| Crystal | Symmetry | Case | Theory | Lowest energy change on exchanging the positions of two dissimilar atoms [eV] |
|---|---|---|---|---|
| ordered WTe0.5Se1.5 | P-3m1, no. 164 | elements: metals | r2SCAN+rVV10 | 7.55 |
| Sc2CoZn | Fm-3m, no. 225 | elements: metals | DFT (r2SCAN) | -0.19 |